First-principles data

monoclinic hafnium oxide, W-Mg pair (W_Hf–Mg_Hf) by HSE06 (remark: the host may rearrange around Mg_Hf–W_Hf(+2)) -> metastable transition level above valence band (+2/+1) 1.12 eV, metastable transition level below conduction band (+2/+1) 4.57 eV